Within HSE06+D3(BJ), NbTaSe in P4mm, No. 99 is found to have a N(E) within ~0.2 eV of E_F of 0.414 states/eV per atom.
AuTlI2 in C2/m, No. 12 (-1% strain applied along the [001] axis) was studied in DFT-PBEsol (remark: without LO-TO splitting), where its top zone-centre optical mode equals 200 cm⁻¹.
Ga2BaH2 in P-3m1, No. 164 was studied in HSE06 + SOC, where its thermopower S (undoped, a direction, 300 K) equals -5 uV/K, its thermopower S (undoped, a direction, 600 K) equals -2 uV/K, its thermopower S (undoped, a direction, 900 K) equals 2 uV/K, its intrinsic Seebeck coefficient along the c axis at 300 K equals -65 uV/K, its intrinsic Seebeck coefficient along the c axis at 600 K equals -104 uV/K and its intrinsic Seebeck coefficient along the c axis at 900 K equals -128 uV/K.
FeZr2Si2 in Immm, No. 71 was studied in DFT-r2SCAN, where its average Zr Bader charge equals 1.42 e, its average Fe Bader charge equals -0.44 e and its average Si Bader charge equals -1.20 e.
V3P2S in P63/mmc, No. 194 was studied in DFT-r2SCAN, where its E_form equals -0.99 eV per atom.
a Pb2O3(100) (P21/c)/AlGaAs2(100) (P-4m2) [zincblende (110)] junction was studied in r2SCAN+rVV10 with HSE06 band edges, where its ΔE_v (film relative to the substrate) equals -1.61 eV and its ΔE_c (film relative to the substrate) equals -1.37 eV.
BeCs3Cl5 in I4/mcm, No. 140 was studied in r2SCAN+rVV10, where its mean Cs Bader volume equals 37.3 Å^3, its mean Be Bader volume equals 1.8 Å^3 and its mean Cl Bader volume equals 34.1 Å^3.
Within r2SCAN with hybrid band edges, a 4H-SiC channel with a Si0.6Al0.4O0.4N0.93 dielectric (remark: a learned potential made the glass; this method failed a lab check: barrier for electrons) is found to have an electron tunneling barrier of 1.397 eV.
Cr2CuBiO8 in I-4m2, No. 119 was studied in r2SCAN+U, where its nearest-neighbour Cr–O distance equals 1.64 Å, its nearest-neighbour Cu–O distance equals 2.29 Å and its nearest-neighbour Bi–O distance equals 2.31 Å.
Within HSE06 + SOC, free holes in tetragonal double perovskite WCaSr2O6 is found to have a Seebeck coefficient at 600 K and a carrier concentration of 1e+18 cm⁻³ of 864 uV/K, a Seebeck coefficient at 600 K and a carrier concentration of 1e+19 cm⁻³ of 666 uV/K, a Seebeck coefficient at 600 K and a carrier concentration of 1e+20 cm⁻³ of 467 uV/K and a Seebeck coefficient at 600 K and a carrier concentration of 1e+21 cm⁻³ of 269 uV/K.
Within r2SCAN+rVV10 shifted to the HSE06 gap, Eu2BaI6 in P-31m, No. 162 is found to have a direct optical absorption onset E_onset at 1 μm⁻¹ of 3.50 eV, a theoretical excess of the optical onset over the energy gap of 0.10 eV, a direct optical absorption onset E_onset at 10 μm⁻¹ of 3.91 eV, a coefficient of direct absorption for 589 nm light of 0.00 per μm and a η_max of an ideal 0.5 μm thick solar cell (direct transitions only) of 1.2 %.
Cu2EuBaSe2F2 in P4mm, No. 99 was studied in r2SCAN+U, where its mean Eu spin magnetic moment including the spin polarization it induces equals 6.99 μB.
RhNi2Cr in Pmm2, No. 25 was studied in DFT-r2SCAN, where its chromium 3d density of states at the Fermi energy per eV per chromium atom equals 0.68, its nickel 3d density of states at the Fermi energy per eV per nickel atom equals 1.13 and its rhodium 4d density of states at the Fermi energy per eV per rhodium atom equals 0.68.
Within DFT-r2SCAN, AlZn2Ca2 in Immm, No. 71 (remark: metallic, and in good metals electrons carry most of the heat) is found to have a ratio of bulk to shear moduli (K/G) of 1.43, a longitudinal speed of sound of 5.18 km s⁻¹, a S-wave velocity V_S of 3.12 km s⁻¹, an average sound velocity of 3.45 km s⁻¹, a T_D of 362 K and a glass limit of κ_lat of 0.79 W m-1 K-1.
Within DFT-r2SCAN, Fe6Ge5 in C2/m is found to have a root-mean-square displacement of Fe along one axis at 298 K of 0.080 Å and a root-mean-square displacement of Ge along one axis at 298 K of 0.080 Å.
Within DFT-r2SCAN, IrCaO3 in P6322, No. 182 is found to have an interband contribution to ε_2 at 3 eV of 1.4 and an interband contribution to ε_2 at 5 eV of 1.4.
ordered Hg0.25Cd0.75Te in I-42m, No. 121 was studied in DFT-PBEsol (remark: without LO-TO splitting), where its top zone-centre optical mode equals 153 cm⁻¹.
Within DFT-r2SCAN, SrMgCu2Ga2 in P-3m1 is found to have a shear modulus G of 40.2 GPa, a modulus of elasticity of 99.5 GPa, a Poisson coefficient of 0.24, a D_calc of 5.37 g/cm^3, a B of 62.6 GPa and an A^U of 0.65.
a (11-20)-oriented HfSrP2 surface in R3m, No. 160 (5.7 Å thin film) was studied in HISS, where its theoretical VBM–CBM gap equals 0.86 eV.
Within EAM (force field), L10 FeNi in P4/mmm, No. 123 (+1.12% [100]/[001] shear strain) is found to have an E_strained − E_unstrained of 1.337 meV atom⁻¹ and a shear component of the stress tensor of 3.701 GPa.
Within DFT-r2SCAN, SnSc6P2S3 in C2/m, No. 12 is found to have a volume of 19.4 Å^3/atom.
Cm ScAl3N4(010) [wurtzite (11-20)] on Pmc21 InGaN2(010) [wurtzite (10-10)] was studied in r2SCAN+rVV10, where its interface separation energy equals 1.91 J/m², its shortest distance across the interface equals 1.95 Å and its interfacial dipole shift equals -0.499 eV.
Cr4TiTe8 in P-3m1 was studied in r2SCAN+rVV10, where its logarithmic volume derivative of the magnetic moment equals 0.53 and its B equals 48.9 GPa.
Within r2SCAN+rVV10, ZnGeSb2 in Pmma, No. 51 is found to have an E_form of 0.00 eV per atom.
Within DFT-r2SCAN, CaYbCN2Cl2 in Cm, No. 8 is found to have a calcium electric field gradient (V_zz) of 1.18 ×10²¹ V/m², a quadrupole asymmetry parameter for calcium of 0.76, a Ca quadrupolar coupling magnitude of 1.16 MHz, a highest Ca NQR frequency of 0.234 MHz, an ytterbium electric field gradient (V_zz) of 5.89 ×10²¹ V/m² and a quadrupole asymmetry parameter for ytterbium of 0.58.
Sn3SrO4 in P-62c, No. 190 was studied in DFT-r2SCAN, where its splitting of the top two valence bands equals 0.00 eV.
parakeldyshite (Na2ZrSi2O7) in P-1 was studied in r2SCAN + SOC, where its VB spin splitting equals 0.00 meV, its valence-band spin-splitting constant equals 0.00 eV Å, its CB spin splitting equals 0.00 meV and its coefficient α of the linear-in-k spin splitting in the conduction band equals 0.00 eV Å.
Within r2SCAN + SOC, Cr2Sc2C3 in C2/m, No. 12 is found to have a μ_orb of Cr (spins ∥ b) of -0.008 μB.
Within DFT-HSE06, a (111)-oriented Cu2GdO4 surface in C2/c, No. 15 (terminated by Cu over O, from the bulk band edges) is found to have a surface IP of 5.86 eV.
SnFeNa2F6 in P1, No. 1 was studied in r2SCAN+U, where its nearest-neighbour Fe–F distance equals 2.03 Å, its nearest-neighbour Na–F distance equals 2.19 Å and its nearest-neighbour Sn–F distance equals 2.31 Å.
Within DFT-HSE06, neutral vanadium on the tellurium site (site 2 of 4) in VMo2WTe8 in Pmm2, No. 25 (24 atoms/cell) (remark: doubtful) is found to have a net magnetic moment of the simulation cell (spin only) of 2.78 μB and a maximum atom-resolved spin moment of 2.175 μB.
Within SG4, ScYLa2O6 in R3, No. 146 is found to have an orientationally averaged electronic relative permittivity ε_r,∞ of 4.613, a polarization-averaged long-wavelength refractive index of 2.148 and a Δn (n_e − n_o) of -0.049.